r²SCAN with spin–orbit coupling run on GeSb₄S₇ in P2₁/m, conduction electrons finished: largest ratio of power factor to scattering time at 300 K = 5.0 ×10¹⁰ W/(m K² s), largest ratio of power factor to scattering time at 600 K = 9.9 ×10¹⁰ W/(m K² s), largest ratio of power factor to scattering time at 900 K = 15 ×10¹⁰ W/(m K² s)
r²SCAN and r²SCAN+rVV10 run on Mo₂TeS₃ in P3m1 finished: ε_s = 14.1